Calculated properties

r2SCAN meta-GGA run on Ce2UN3 (Immm) finished: E_hull = 10 meV atom⁻¹, cohesive energy = 6.28 eV per atom, total DOS at the Fermi energy = 0.63 per eV per atom, bare Sommerfeld coefficient = 8.88 mJ/(mol K²), ρ = 9.87 g/cm³, E_form (SOC) = -1.672 eV per atom
r2SCAN meta-GGA run on Y3Cu2Zn9 (Immm) finished: E_hull = 29 meV atom⁻¹, cohesive energy = 2.74 eV per atom, total DOS at the Fermi energy = 0.49 per eV per atom, bare Sommerfeld coefficient = 16.0 mJ/(mol K²), ρ = 6.84 g/cm³
r2SCAN meta-GGA run on LaOSe (I4/mmm) finished: E_hull = 130 meV atom⁻¹, cohesive energy = 5.84 eV per atom, total DOS at the Fermi energy = 0.14 per eV per atom, bare Sommerfeld coefficient = 0.99 mJ/(mol K²), ρ = 6.01 g/cm³
r2SCAN+rVV10 run on Tl3Ce2SnS6 (C2/m) finished: E_hull = 16 meV atom⁻¹, cohesive energy = 4.42 eV per atom, total DOS at the Fermi energy = 0.89 per eV per atom, bare Sommerfeld coefficient = 25.3 mJ/(mol K²), ρ = 6.14 g/cm³, E_form (SOC) = -1.239 eV per atom
r2SCAN meta-GGA run on Ba8Ag2Au3 (Cmmm) finished: E_hull = 40 meV atom⁻¹, cohesive energy = 2.92 eV per atom, total DOS at the Fermi energy = 0.87 per eV per atom, bare Sommerfeld coefficient = 26.6 mJ/(mol K²), ρ = 6.05 g/cm³, E_form (SOC) = -0.432 eV per atom
r2SCAN meta-GGA run on V3PtC (Pm-3m) finished: E_hull = 70 meV atom⁻¹, cohesive energy = 6.01 eV per atom, total DOS at the Fermi energy = 0.57 per eV per atom, bare Sommerfeld coefficient = 6.75 mJ/(mol K²), ρ = 9.60 g/cm³, E_form (SOC) = -0.544 eV per atom
r2SCAN meta-GGA run on Ca2AlSn2 (C2/m) finished: E_hull = 45 meV atom⁻¹, cohesive energy = 3.41 eV per atom, total DOS at the Fermi energy = 0.30 per eV per atom, bare Sommerfeld coefficient = 3.50 mJ/(mol K²), ρ = 4.19 g/cm³, E_form (SOC) = -0.559 eV per atom
r2SCAN meta-GGA run on ScZrAl (I4mm) finished: E_hull = 81 meV atom⁻¹, cohesive energy = 4.75 eV per atom, total DOS at the Fermi energy = 0.69 per eV per atom, bare Sommerfeld coefficient = 4.89 mJ/(mol K²), ρ = 4.31 g/cm³
r2SCAN meta-GGA run on Sc3Cu4Ge2 (P-62m) finished: E_hull = 4 meV atom⁻¹, cohesive energy = 4.50 eV per atom, total DOS at the Fermi energy = 0.47 per eV per atom, bare Sommerfeld coefficient = 9.99 mJ/(mol K²), ρ = 6.23 g/cm³
r2SCAN meta-GGA run on Ca2Pt8P (Amm2) finished: E_hull = 0.0 meV atom⁻¹, cohesive energy = 5.61 eV per atom, total DOS at the Fermi energy = 0.39 per eV per atom, bare Sommerfeld coefficient = 10.2 mJ/(mol K²), ρ = 14.02 g/cm³, E_form (SOC) = -0.755 eV per atom
r2SCAN meta-GGA run on Y5CuAu4 (P4/mmm) finished: E_hull = 38 meV atom⁻¹, cohesive energy = 4.60 eV per atom, total DOS at the Fermi energy = 0.51 per eV per atom, bare Sommerfeld coefficient = 12.1 mJ/(mol K²), ρ = 9.51 g/cm³, E_form (SOC) = -0.800 eV per atom
r2SCAN+rVV10 run on Ba6GeO2 (C2/m) finished: E_hull = 73 meV atom⁻¹, cohesive energy = 3.99 eV per atom, total DOS at the Fermi energy = 0.23 per eV per atom, bare Sommerfeld coefficient = 4.86 mJ/(mol K²), ρ = 4.52 g/cm³
r2SCAN meta-GGA run on Fe3Rh2 (P4/mmm) finished: E_hull = 7 meV atom⁻¹, cohesive energy = 5.19 eV per atom, total DOS at the Fermi energy = 0.52 per eV per atom, bare Sommerfeld coefficient = 6.10 mJ/(mol K²), ρ = 9.48 g/cm³
r2SCAN meta-GGA run on Y2Cu6Ga (P-3m1) finished: E_hull = 70 meV atom⁻¹, cohesive energy = 4.08 eV per atom, total DOS at the Fermi energy = 0.42 per eV per atom, bare Sommerfeld coefficient = 8.91 mJ/(mol K²), ρ = 7.35 g/cm³
r2SCAN+rVV10 run on Y3C2 (R-3m) finished: E_hull = 21 meV atom⁻¹, cohesive energy = 6.12 eV per atom, total DOS at the Fermi energy = 0.27 per eV per atom, bare Sommerfeld coefficient = 3.20 mJ/(mol K²), ρ = 4.55 g/cm³
r2SCAN+rVV10 run on La3GaSe2 (Immm) finished: E_hull = 33 meV atom⁻¹, cohesive energy = 5.26 eV per atom, total DOS at the Fermi energy = 0.31 per eV per atom, bare Sommerfeld coefficient = 4.32 mJ/(mol K²), ρ = 6.11 g/cm³
r2SCAN+rVV10 run on Rb2LiPuBr5 (Cmc21) finished: E_hull = 14 meV atom⁻¹, cohesive energy = 3.47 eV per atom, total DOS at the Fermi energy = 0.07 per eV per atom, bare Sommerfeld coefficient = 1.44 mJ/(mol K²), ρ = 4.62 g/cm³, E_form (SOC) = -1.833 eV per atom
r2SCAN+U run on V3F10 (Pmma) finished: E_hull = 55 meV atom⁻¹, total DOS at the Fermi energy = 0.26 per eV per atom, bare Sommerfeld coefficient = 7.9 mJ/(mol K²), ρ = 3.39 g/cm³
r2SCAN meta-GGA run on NbMoSn4 (I4/mcm) finished: E_hull = 79 meV atom⁻¹, cohesive energy = 4.17 eV per atom, total DOS at the Fermi energy = 0.21 per eV per atom, bare Sommerfeld coefficient = 2.94 mJ/(mol K²), ρ = 8.36 g/cm³, E_form (SOC) = 0.018 eV per atom
r2SCAN meta-GGA run on NbPd2Ag (P4/mmm) finished: E_hull = 86 meV atom⁻¹, cohesive energy = 4.62 eV per atom, total DOS at the Fermi energy = 0.56 per eV per atom, bare Sommerfeld coefficient = 5.32 mJ/(mol K²), ρ = 10.64 g/cm³
r2SCAN meta-GGA run on LaRhIr2 (R-3m) finished: E_hull = 0.0 meV atom⁻¹, cohesive energy = 6.51 eV per atom, total DOS at the Fermi energy = 0.93 per eV per atom, bare Sommerfeld coefficient = 8.76 mJ/(mol K²), ρ = 14.17 g/cm³, E_form (SOC) = -0.612 eV per atom
r2SCAN meta-GGA run on Pd6Ag2Sn (C2/m) finished: E_hull = 30 meV atom⁻¹, cohesive energy = 3.97 eV per atom, total DOS at the Fermi energy = 0.36 per eV per atom, bare Sommerfeld coefficient = 7.56 mJ/(mol K²), ρ = 11.22 g/cm³, E_form (SOC) = -0.230 eV per atom
r2SCAN+rVV10 run on Cs3LiU2Te6 (C2/m) finished: E_hull = 27 meV atom⁻¹, cohesive energy = 3.78 eV per atom, total DOS at the Fermi energy = 0.21 per eV per atom, bare Sommerfeld coefficient = 5.9 mJ/(mol K²), ρ = 5.81 g/cm³, E_form (SOC) = -1.212 eV per atom
r2SCAN meta-GGA run on ZrCo4Rh (F-43m) finished: E_hull = 46 meV atom⁻¹, cohesive energy = 5.26 eV per atom, total DOS at the Fermi energy = 0.62 per eV per atom, bare Sommerfeld coefficient = 8.76 mJ/(mol K²), ρ = 9.21 g/cm³